DFT results

| Compound | Symmetry | Functional | net magnetization [μB/atom] |
|---|---|---|---|
| Mg₂Pt | No. 140 | r²SCAN | 0.00 |